Simulation summary

Calculations on AuSn2 (space group P-3m1) with r2SCAN+rVV10 yield a unit cell volume of 72.66 Å³ and a number of formula units Z of 1. Calculations on Ga2In2La2O (space group I4/mmm) with GGA-PBEsol yield a volume of the unit cell (14 atoms) of 331.0 Å³ and a volume per atom of 23.64 Å³. With GGA-PBEsol, we obtain for AgAl4Cu3 (space group Cmmm) a unit cell volume (Z = 2) of 221.3 Å³. Calculations on CoRuTaZn (space group F-43m) with SevenNet-0 (machine-learned potential) yield a cell volume (16 atoms) of 224.8 Å³. Calculations on beta-GeO8P2Sr with r2SCAN+D3(BJ) yield a unit-cell volume (Z = 2) of 288.7 Å³. Calculations on 1T-PdS2 (space group P-3m1) with r2SCAN+D3(BJ) yield a unit cell volume (Z = 1) of 52.03 Å³ and a volume per atom of 17.34 Å³. With r²SCAN, we obtain for layered perovskite Sr2MoO4 (space group I4/mmm) a unit-cell volume of 198.4 Å³ and a number of formula units Z of 2. With r2SCAN+rVV10, we obtain for GeHf2SnTe6 (space group Cm) a conventional cell volume of 628.0 Å³ and a number of formula units Z of 2. Calculations on Ti5Pb (space group Cmmm) with r²SCAN yield a conventional cell volume (12 atoms) of 219.1 Å³. With GGA-PBEsol, we obtain for AlO3Sc (space group P4/mbm) a unit cell volume of 93.99 Å³ and a number of formula units Z of 2. Calculations on Cl6Na2Ti (space group P-3m1) with r2SCAN+SOC yield a conventional cell volume (Z = 1) of 238.3 Å³. With PET-OMat-S (machine-learned potential), we obtain for Ru3Ti2 (space group I4/mmm) a volume of the unit cell (10 atoms) of 145.7 Å³ and a volume per atom of 14.57 Å³. With r²SCAN, we obtain for Ti8O (space group P-3m1) a volume of the unit cell (Z = 1) of 141.5 Å³. Calculations on Sr2PdCu (space group R3m) with r²SCAN yield a volume of the conventional unit cell (hexagonal axes) of 387.8 Å³, a number of formula units Z of 3 and a volume per atom of 32.32 Å³. With PET-OMat-S (machine-learned potential), we obtain for Ag3Y2Zr (space group P-3m1) a conventional cell volume (6 atoms) of 137.4 Å³ and a volume per atom of 22.90 Å³. With r2SCAN+rVV10, we obtain for FHgO2Se (space group P-1) a unit cell volume (Z = 2) of 178.8 Å³ and a volume per atom of 17.88 Å³.